Task: estimate the TM result for magnesium lanthanum palladium silicide (MgLaPd₂Si) (I4̄m2, no. 119).
Answer: volume 19 Å³/atom

Task: estimate the DFT (r2SCAN) result for yttrium gold germanide (Y₃AuGe₃) (C2/m, no. 12).
Answer: volume 22 Å³/atom

Q: What does r²SCAN shifted to the HSE06 gap give for aluminum americium sulfide (Al₂AmS₄) (Cccm, no. 66)?
A: The refractive index at 589 nm (along a) is 2.35, the refractive index at 589 nm (along b) is 2.36 and the refractive index at 589 nm (along c) is 2.34.

Task: estimate the r²SCAN+D3(BJ)-ATM result for indium aluminum antimonide (In₄AlSb₅) (I4̄m2, no. 119) (remark: doubtful: it includes the strain energy of another functional's geometry).
Answer: formation energy -0.2 eV/atom

Q: What does PET-OMAD-S (machine-learned potential) give for lithium magnesium mercury antimonide (Li₂MgHgSb₂) (P4̄m2, no. 115) (remark: without LO-TO splitting)?
A: The highest zone-center phonon frequency is 306 cm-1.

Q: What does r²SCAN+rVV10 give for Fr4AuI3 (Cmmm)?
A: The energy above hull is 79 meV/atom, the density is 5.37 g/cm³ and the formation energy with spin-orbit coupling is -1.277 eV/atom.

Q: What does SG4 give for delta-Ni₃Nb (-2% strain applied along the [100] axis)?
A: The calculated band gap is 0.0 eV.

Task: estimate the r²SCAN with HSE06 band edges result for O vacancy in RbZr2(PO4)3 (R-3c) (site 36f at 0.03 0.2 0.9).
Answer: zero phonon line (hole capture at charge +1) 3.47 eV